{"formula": "Ga3VO7", "sg": "R3m", "case": "holes", "xc": "r2SCAN + spin-orbit coupling", "S at carrier concentration 1e+18 cm⁻³ and T = 600 K [μV K⁻¹]": 789, "S at carrier concentration 1e+19 cm⁻³ and T = 600 K [μV K⁻¹]": 590, "S at carrier concentration 1e+20 cm⁻³ and T = 600 K [μV K⁻¹]": 393, "S at carrier concentration 1e+21 cm⁻³ and T = 600 K [μV K⁻¹]": 202}
{"formula": "MgAs4", "sg": "P41212", "case": "negative charge carriers (e⁻)", "xc": "HSE06 + spin-orbit coupling", "S at carrier concentration 1e+18 cm⁻³ and T = 600 K [μV K⁻¹]": -656, "S at carrier concentration 1e+19 cm⁻³ and T = 600 K [μV K⁻¹]": -458, "S at carrier concentration 1e+20 cm⁻³ and T = 600 K [μV K⁻¹]": -262, "S at carrier concentration 1e+21 cm⁻³ and T = 600 K [μV K⁻¹]": -95}
{"formula": "BaSr3Si2", "sg": "Pmc21", "case": "holes", "xc": "HSE06 + spin-orbit coupling", "S at carrier concentration 1e+18 cm⁻³ and T = 600 K [μV K⁻¹]": 500, "S at carrier concentration 1e+19 cm⁻³ and T = 600 K [μV K⁻¹]": 340, "S at carrier concentration 1e+20 cm⁻³ and T = 600 K [μV K⁻¹]": 168}
{"formula": "Ca4TiN4", "sg": "P-1", "case": "negative charge carriers (e⁻)", "xc": "r2SCAN + spin-orbit coupling", "S at carrier concentration 1e+18 cm⁻³ and T = 600 K [μV K⁻¹]": -518, "S at carrier concentration 1e+19 cm⁻³ and T = 600 K [μV K⁻¹]": -322, "S at carrier concentration 1e+20 cm⁻³ and T = 600 K [μV K⁻¹]": -146, "S at carrier concentration 1e+21 cm⁻³ and T = 600 K [μV K⁻¹]": -65}
{"formula": "Ca4SiN4", "sg": "P21/c", "case": "negative charge carriers (e⁻)", "xc": "r2SCAN + spin-orbit coupling", "S at carrier concentration 1e+18 cm⁻³ and T = 600 K [μV K⁻¹]": -511, "S at carrier concentration 1e+19 cm⁻³ and T = 600 K [μV K⁻¹]": -316, "S at carrier concentration 1e+20 cm⁻³ and T = 600 K [μV K⁻¹]": -141}
{"formula": "Cd5Te4Se", "sg": "P3m1", "case": "holes", "xc": "r2SCAN + spin-orbit coupling", "remark": "The undoped crystal's own electrons and holes change the coefficient by 10 μV/K or more up to 10¹⁹ per cm³ at 900 K, and the second set's often at heavier doping and lower temperature too. Those values hang on the gap, and on giving electrons and holes the same relaxation time. r2SCAN usually makes a gap too narrow. HSE06 gives these bands a gap of 0.89 eV", "S at carrier concentration 1e+18 cm⁻³ and T = 600 K [μV K⁻¹]": 453, "S at carrier concentration 1e+19 cm⁻³ and T = 600 K [μV K⁻¹]": 274, "S at carrier concentration 1e+20 cm⁻³ and T = 600 K [μV K⁻¹]": 147, "S at carrier concentration 1e+21 cm⁻³ and T = 600 K [μV K⁻¹]": 59}
{"formula": "PrTeCl", "sg": "P4/nmm", "case": "negative charge carriers (e⁻)", "xc": "HSE06", "S at carrier concentration 1e+18 cm⁻³ and T = 600 K [μV K⁻¹]": -462, "S at carrier concentration 1e+19 cm⁻³ and T = 600 K [μV K⁻¹]": -268, "S at carrier concentration 1e+20 cm⁻³ and T = 600 K [μV K⁻¹]": -102}
{"formula": "MgV2O6", "sg": "C2/c", "case": "negative charge carriers (e⁻)", "xc": "HSE06 + spin-orbit coupling", "remark": "The electrons are so heavy that they may hop rather than move in bands, which the calculation assumes", "S at carrier concentration 1e+18 cm⁻³ and T = 600 K [μV K⁻¹]": -825, "S at carrier concentration 1e+19 cm⁻³ and T = 600 K [μV K⁻¹]": -627, "S at carrier concentration 1e+20 cm⁻³ and T = 600 K [μV K⁻¹]": -428, "S at carrier concentration 1e+21 cm⁻³ and T = 600 K [μV K⁻¹]": -230}
{"formula": "ordered AlAs0.5P0.5", "sg": "P-4m2", "case": "hole carriers", "xc": "r2SCAN + spin-orbit coupling", "S at carrier concentration 1e+18 cm⁻³ and T = 600 K [μV K⁻¹]": 646, "S at carrier concentration 1e+19 cm⁻³ and T = 600 K [μV K⁻¹]": 449, "S at carrier concentration 1e+20 cm⁻³ and T = 600 K [μV K⁻¹]": 261, "S at carrier concentration 1e+21 cm⁻³ and T = 600 K [μV K⁻¹]": 110}
{"formula": "In2S5", "sg": "Cc", "case": "negative charge carriers (e⁻)", "xc": "r2SCAN + spin-orbit coupling", "S at carrier concentration 1e+18 cm⁻³ and T = 600 K [μV K⁻¹]": -450, "S at carrier concentration 1e+19 cm⁻³ and T = 600 K [μV K⁻¹]": -257, "S at carrier concentration 1e+20 cm⁻³ and T = 600 K [μV K⁻¹]": -98}
{"formula": "Ta3Ga2", "sg": "P4/mbm", "case": "hole carriers", "xc": "r2SCAN + spin-orbit coupling", "remark": "The undoped crystal's own electrons and holes change the coefficient by 10 μV/K or more up to 10²¹ per cm³ at 300 K, up to 10²¹ at 600 K and up to 10²¹ at 900 K, and the second set's often at heavier doping and lower temperature too. Those values hang on the overlap, and on giving electrons and holes the same relaxation time. HSE06 gives these bands no gap", "S at carrier concentration 1e+18 cm⁻³ and T = 600 K [μV K⁻¹]": 17, "S at carrier concentration 1e+19 cm⁻³ and T = 600 K [μV K⁻¹]": 17, "S at carrier concentration 1e+20 cm⁻³ and T = 600 K [μV K⁻¹]": 17, "S at carrier concentration 1e+21 cm⁻³ and T = 600 K [μV K⁻¹]": 15}
{"formula": "CuGa2AsS2", "sg": "I-4m2", "case": "negative charge carriers (e⁻)", "xc": "HSE06 + spin-orbit coupling", "S at carrier concentration 1e+18 cm⁻³ and T = 600 K [μV K⁻¹]": -352, "S at carrier concentration 1e+19 cm⁻³ and T = 600 K [μV K⁻¹]": -171, "S at carrier concentration 1e+20 cm⁻³ and T = 600 K [μV K⁻¹]": -59}
{"formula": "orthorhombic BaF2", "sg": "Pnma", "case": "electrons", "xc": "r2SCAN + spin-orbit coupling", "S at carrier concentration 1e+18 cm⁻³ and T = 600 K [μV K⁻¹]": -557, "S at carrier concentration 1e+19 cm⁻³ and T = 600 K [μV K⁻¹]": -360, "S at carrier concentration 1e+20 cm⁻³ and T = 600 K [μV K⁻¹]": -178, "S at carrier concentration 1e+21 cm⁻³ and T = 600 K [μV K⁻¹]": -62}
{"formula": "CaPb2UO6", "sg": "P21/c", "case": "negative charge carriers (e⁻)", "xc": "r2SCAN + spin-orbit coupling", "remark": "The undoped crystal's own electrons and holes change the coefficient by 10 μV/K or more up to 10¹⁸ per cm³ at 900 K, and the second set's often at heavier doping and lower temperature too. Those values hang on the gap, and on giving electrons and holes the same relaxation time. r2SCAN usually makes a gap too narrow. HSE06 gives these bands a gap of 3.03 eV; The electrons are so heavy that they may hop rather than move in bands, which the calculation assumes", "S at carrier concentration 1e+18 cm⁻³ and T = 600 K [μV K⁻¹]": -821, "S at carrier concentration 1e+19 cm⁻³ and T = 600 K [μV K⁻¹]": -622, "S at carrier concentration 1e+20 cm⁻³ and T = 600 K [μV K⁻¹]": -424, "S at carrier concentration 1e+21 cm⁻³ and T = 600 K [μV K⁻¹]": -221}
{"formula": "BaVO2(PO4)", "sg": "P21/c", "case": "electrons", "xc": "r2SCAN + spin-orbit coupling", "remark": "The electrons are so heavy that they may hop rather than move in bands, which the calculation assumes", "S at carrier concentration 1e+18 cm⁻³ and T = 600 K [μV K⁻¹]": -765, "S at carrier concentration 1e+19 cm⁻³ and T = 600 K [μV K⁻¹]": -567, "S at carrier concentration 1e+20 cm⁻³ and T = 600 K [μV K⁻¹]": -368, "S at carrier concentration 1e+21 cm⁻³ and T = 600 K [μV K⁻¹]": -164}
{"formula": "cubic Dy2O3", "case": "hole carriers", "xc": "HSE06", "S at carrier concentration 1e+18 cm⁻³ and T = 600 K [μV K⁻¹]": 810, "S at carrier concentration 1e+19 cm⁻³ and T = 600 K [μV K⁻¹]": 611, "S at carrier concentration 1e+20 cm⁻³ and T = 600 K [μV K⁻¹]": 413, "S at carrier concentration 1e+21 cm⁻³ and T = 600 K [μV K⁻¹]": 214}
{"formula": "α-GaGeTe", "case": "negative charge carriers (e⁻)", "xc": "HSE06 + spin-orbit coupling", "S at carrier concentration 1e+18 cm⁻³ and T = 600 K [μV K⁻¹]": -568, "S at carrier concentration 1e+19 cm⁻³ and T = 600 K [μV K⁻¹]": -371, "S at carrier concentration 1e+20 cm⁻³ and T = 600 K [μV K⁻¹]": -182, "S at carrier concentration 1e+21 cm⁻³ and T = 600 K [μV K⁻¹]": -44}
{"formula": "Sr6GaN5", "sg": "P63/mcm", "case": "hole carriers", "xc": "r2SCAN + spin-orbit coupling", "remark": "The undoped crystal's own electrons and holes change the coefficient by 10 μV/K or more up to 10¹⁹ per cm³ at 600 K and up to 10²⁰ at 900 K, and the second set's often at heavier doping and lower temperature too. Those values, of which some even have their sign reversed, hang on the gap, and on giving electrons and holes the same relaxation time. r2SCAN usually makes a gap too narrow. HSE06 gives these bands a gap of 1.17 eV", "S at carrier concentration 1e+18 cm⁻³ and T = 600 K [μV K⁻¹]": -163, "S at carrier concentration 1e+19 cm⁻³ and T = 600 K [μV K⁻¹]": 472, "S at carrier concentration 1e+20 cm⁻³ and T = 600 K [μV K⁻¹]": 312, "S at carrier concentration 1e+21 cm⁻³ and T = 600 K [μV K⁻¹]": 135}
{"formula": "cubic double perovskite Ba2ZnWO6", "case": "negative charge carriers (e⁻)", "xc": "HSE06 + spin-orbit coupling", "S at carrier concentration 1e+18 cm⁻³ and T = 600 K [μV K⁻¹]": -745, "S at carrier concentration 1e+19 cm⁻³ and T = 600 K [μV K⁻¹]": -546, "S at carrier concentration 1e+20 cm⁻³ and T = 600 K [μV K⁻¹]": -349, "S at carrier concentration 1e+21 cm⁻³ and T = 600 K [μV K⁻¹]": -161}
{"formula": "Ba3MgTa2O9", "sg": "P-3m1", "case": "negative charge carriers (e⁻)", "xc": "HSE06 + spin-orbit coupling", "S at carrier concentration 1e+18 cm⁻³ and T = 600 K [μV K⁻¹]": -605, "S at carrier concentration 1e+19 cm⁻³ and T = 600 K [μV K⁻¹]": -409, "S at carrier concentration 1e+20 cm⁻³ and T = 600 K [μV K⁻¹]": -235, "S at carrier concentration 1e+21 cm⁻³ and T = 600 K [μV K⁻¹]": -119}
{"formula": "Zn2GeO4", "sg": "R-3", "case": "negative charge carriers (e⁻)", "xc": "r2SCAN + spin-orbit coupling", "S at carrier concentration 1e+18 cm⁻³ and T = 600 K [μV K⁻¹]": -431, "S at carrier concentration 1e+19 cm⁻³ and T = 600 K [μV K⁻¹]": -239, "S at carrier concentration 1e+20 cm⁻³ and T = 600 K [μV K⁻¹]": -85}
{"formula": "ordered BiTe0.5S2.5", "sg": "Cmcm", "case": "negative charge carriers (e⁻)", "xc": "r2SCAN + spin-orbit coupling", "remark": "The undoped crystal's own electrons and holes change the coefficient by 10 μV/K or more up to 10¹⁹ per cm³ at 600 K and up to 10¹⁹ at 900 K, and the second set's often at heavier doping and lower temperature too. Those values hang on the gap, and on giving electrons and holes the same relaxation time. r2SCAN usually makes a gap too narrow. HSE06 gives these bands a gap of 0.59 eV", "S at carrier concentration 1e+18 cm⁻³ and T = 600 K [μV K⁻¹]": -286, "S at carrier concentration 1e+19 cm⁻³ and T = 600 K [μV K⁻¹]": -315, "S at carrier concentration 1e+20 cm⁻³ and T = 600 K [μV K⁻¹]": -143, "S at carrier concentration 1e+21 cm⁻³ and T = 600 K [μV K⁻¹]": -19}
{"formula": "SrSnGeO5", "sg": "C2/c", "case": "holes", "xc": "HSE06 + spin-orbit coupling", "S at carrier concentration 1e+18 cm⁻³ and T = 600 K [μV K⁻¹]": 763, "S at carrier concentration 1e+19 cm⁻³ and T = 600 K [μV K⁻¹]": 564, "S at carrier concentration 1e+20 cm⁻³ and T = 600 K [μV K⁻¹]": 366, "S at carrier concentration 1e+21 cm⁻³ and T = 600 K [μV K⁻¹]": 165}
{"formula": "ScAuSi", "sg": "P-6m2", "case": "electrons", "xc": "HSE06 + spin-orbit coupling", "S at carrier concentration 1e+18 cm⁻³ and T = 600 K [μV K⁻¹]": -3, "S at carrier concentration 1e+19 cm⁻³ and T = 600 K [μV K⁻¹]": -4, "S at carrier concentration 1e+20 cm⁻³ and T = 600 K [μV K⁻¹]": -8, "S at carrier concentration 1e+21 cm⁻³ and T = 600 K [μV K⁻¹]": -37}